We ran HSE06 on GdO4V2 [Pnma] and found that its total magnetic moment per formula unit is 0.00 μB.